Computed values

[DFT (LDA)] TiW3 (P4/mmm): D(E) averaged from about 0.2 eV below to about 0.2 eV above EF = 0.651 states/eV per atom, mean Fermi velocity ⟨vF⟩ = 6.322 10⁵ m/s